Calculated properties

At the PET-OMat-S (machine-learned potential) level, Si4C (I-4m2) shows a cell volume of 318.8 Å³, a number of formula units Z of 4 and a volume per atom of 15.94 Å³.
According to MACE-MPA-0 (machine-learned potential), TaNb (Pm-3m, cubic) has a cell volume of 36.54 Å³ and a number of atoms in the cell of 2.
At the PBEsol level, L12 Mn3Ge (Pm-3m) shows a cell volume (Z = 1) of 46.37 Å³.
According to PBE, CaAg2Sn2Te4 (R-3m, rhombohedral) has a cell volume (hexagonal axes) of 823.8 Å³ and a number of formula units Z of 3.
At the PBEsol level, V4Mo7ReN16 (Pmm2) shows a cell volume (28 atoms) of 277.5 Å³.
According to SevenNet-l3i5 (machine-learned potential), CaCu5-type lanthanum pentanickel (P6/mmm, hexagonal) has a cell volume of 85.44 Å³ and a number of atoms in the cell of 6.
According to PBE, Mg5Se2Te3 (Cm) has a cell volume of 624.0 Å³ and a number of formula units Z of 2.
According to LDA, YP6 (Pm-3m, cubic) has a cell volume of 170.0 Å³, a number of atoms in the cell of 7 and a volume per atom of 24.29 Å³.
At the PBE level, Ru2RhNiAl4 (R-3m, rhombohedral) shows a cell volume (hexagonal axes, 24 atoms) of 315.6 Å³.
At the r2SCAN level, Hf4Ru5In (P4/mmm, tetragonal) shows a cell volume (10 atoms) of 167.7 Å³.
At the MACE-MPA-0 (machine-learned potential) level, Ge3CO8 (C2) shows a cell volume (24 atoms) of 319.6 Å³.
According to PET-MAD-S 1.6 (machine-learned potential), RbTe2Se6 (R-3m) has a cell volume (hexagonal axes) of 1884 Å³, a number of atoms in the cell of 54 and a volume per atom of 34.89 Å³.
According to r²SCAN0, Ce3Ga3Ge2O10S3 (P-62c, hexagonal) has a cell volume (42 atoms) of 649.3 Å³.
According to r²SCAN+rVV10, hexagonal barium titanium sulfide (P63/mmc, hexagonal) has a cell volume of 228.0 Å³ and a number of formula units Z of 2.
At the r²SCAN+D3(BJ) level, VSnS2Se2 (P3m1, trigonal) shows a cell volume (Z = 1) of 131.9 Å³ and a volume per atom of 21.98 Å³.
According to r2SCAN, KVN2 (Fd-3m) has a cell volume (Z = 8) of 554.9 Å³.
At the r2SCAN level, SrPtIn2 (Cmcm, orthorhombic) shows a cell volume (16 atoms) of 393.3 Å³.
According to r2SCAN, HfTa10O25 (P-4m2, tetragonal) has a cell volume of 491.4 Å³ and a number of atoms in the cell of 36.
According to r2SCAN, Cu3S8 (R-3, rhombohedral) has a cell volume (hexagonal axes, 33 atoms) of 572.6 Å³ and a volume per atom of 17.35 Å³.
According to r2SCAN, SrSn4S5 (Immm, orthorhombic) has a cell volume of 506.5 Å³ and a number of formula units Z of 2.
At the r2SCAN level, VWSn2 (Pmma) shows a cell volume of 1843 Å³ and a number of atoms in the cell of 80.
At the PBE level, Ga3Ni2 (P-3m1) shows a cell volume of 70.63 Å³ and a number of formula units Z of 1.
At the PET-OMat-S (machine-learned potential) level, InGaSb2 (P3m1) shows a cell volume of 133.5 Å³ and a number of formula units Z of 1.
At the r²SCAN+rVV10 level, HfGeSi (Cmcm) shows a cell volume (12 atoms) of 202.6 Å³ and a volume per atom of 16.88 Å³.